First-principles data

compound  symmetry  system  theory  r²SCAN adsorption energy E_ads of molecularly adsorbed H2 [eV]
rhombohedral Sc2MgO  R-3m, No. 166  (10-14)-oriented surface  DFT-r2SCAN  -0.09
tetragonal Y4P3Se  I4/mmm, No. 139  (001)-oriented surface  DFT-r2SCAN  -0.17
orthorhombic NiInO3  Pnma, No. 62  (121)-oriented surface  DFT-r2SCAN  -0.11
cubic Hf7N8  Fm-3m, No. 225  (100)-oriented surface  DFT-r2SCAN  -0.15